{"compound": "Cd₅MgSe₂Te₄", "space_group": "P3m1, no. 156", "method": "optB88-vdW", "calculated widest DOS gap near the Fermi level EF [eV]": 0.443, "calculated energy gap between occupied and unoccupied states [eV]": 0.443}
{"compound": "HIO₆Sr₂", "space_group": "P1, no. 1", "method": "r2SCAN", "mean atomic volume [Å³ per atom]": 13.2}
{"compound": "TaNbCo3Cu", "space_group": "R3m", "system": "+3% biaxial strain in the (0001) plane, other dimensions held", "method": "r²SCAN+SOC", "density of states within about 0.2 eV of the Fermi energy [states/eV per atom]": 1.074, "ΔE vs. the undeformed cell [meV atom⁻¹]": 37.11, "⟨σ∥⟩ (tension positive) [GPa]": 14.56}
{"compound": "bismuth ruthenium oxide (BiRuO₄)", "space_group": "P2/c, no. 13", "method": "r2SCAN", "remark": "not an altermagnet", "current spin polarization along the optimal direction [%]": 0.00, "maximum altermagnetic splitting ΔE_max [eV]": 0.00, "average altermagnetic spin splitting [eV]": 0.000}
{"compound": "thallium cadmium tin fluoride (Tl₃Cd₂SnF₉)", "space_group": "P3̄m1, no. 164", "method": "r2SCAN", "6s-projected electron count per Tl site in the occupied bands": 1.9, "centre of gravity of the occupied Tl 6s states with respect to the top of the valence band [eV]": -4.18, "6p-projected electron count per Tl site in the occupied bands": 0.4, "centre of gravity of the occupied Tl 6p states with respect to the top of the valence band [eV]": -4.40, "4d-projected electron count per Cd site in the occupied bands": 9.9, "centre of gravity of the occupied Cd 4d states with respect to the top of the valence band [eV]": -7.26}
{"compound": "CuRuTeO6", "space_group": "C2/c", "method": "r2SCAN", "per-axis rms displacement of Cu atoms from equilibrium at 298 K [Å]": 0.100, "per-axis rms displacement of Ru atoms from equilibrium at 298 K [Å]": 0.070, "per-axis rms displacement of Te atoms from equilibrium at 298 K [Å]": 0.070, "per-axis rms displacement of O atoms from equilibrium at 298 K [Å]": 0.084}
{"compound": "spinel ZnGa2O4", "space_group": "Fd-3m", "method": "r²SCAN0", "E_form [eV atom⁻¹]": -2.08}
{"compound": "BaMgPdAu intermetallic", "space_group": "R3m, no. 160", "method": "r2SCAN", "ħω_p (intraband, unscreened) [eV]": 4.02, "minimum Drude plasma frequency over polarization directions [eV]": 2.67, "lowest plasmon energy [eV]": 6.86, "quasi-static Q_LSPR (−ε1/ε2) at 633 nm": 0.66, "solar-weighted absorptance of an optically thick sample [%]": 41, "visible transmittance T_vis at a film thickness of 10 nm [%]": 46}
{"compound": "CoNiCu3Al5", "space_group": "Cm", "method": "PET-OMat-S (machine-learned potential)", "mean atomic volume [Å³ per atom]": 13.4}
{"compound": "chromium niobium nitride (CrNbN₂)", "space_group": "Cm, no. 8", "method": "r2SCAN", "density of states within about 0.4 eV of the Fermi energy [states/eV per atom]": 0.121, "maximum local spin moment [μB]": 2.474}
{"compound": "TaV intermetallic", "space_group": "P6₃/mmc, no. 194", "method": "r2SCAN", "elastic constant C11 [GPa]": 304, "elastic constant C12 [GPa]": 172, "elastic constant C13 [GPa]": 151, "elastic constant C33 [GPa]": 328, "elastic constant C44 [GPa]": 56.6}
{"compound": "Sr₂Ga₃Sn intermetallic", "space_group": "Fmmm, no. 69", "method": "r2SCAN", "(ρλ)_max (worst transport axis) [×10⁻¹⁶ Ω m²]": 67.4}